DFT results

TaMoCrC (tantalum molybdenum chromium carbide) in P4/nmm by r2SCAN → unit cell volume (80 atoms) 1042 Å³
W-Ni compound WNi7 in P-6m2 by MS-B86bl → unit cell volume 88.14 Å³, number of atoms in the cell 8
Fe3Ge (iron germanide) in Pm-3m by HSE06 (remark: doubtful) → unit cell volume (4 atoms) 51.04 Å³
HfTaS2Se2 in P2/m by PBE+D3(BJ) → unit cell volume (Z = 1) 126.8 Å³
Ni2OF2 in P-3m1 by r²SCAN+rVV10 → unit cell volume 51.10 Å³, number of atoms in the cell 5, volume per atom 10.22 Å³
ZrGeS3Te in P3m1 by rVV10 → unit cell volume (6 atoms) 142.5 Å³, volume per atom 23.74 Å³
TaNiGe (tantalum nickel germanide) in P-6m2 by PBEsol → unit cell volume 41.80 Å³, number of atoms in the cell 3
AuPSe in R-3 by r2SCAN → unit cell volume (hexagonal axes, 54 atoms) 1365 Å³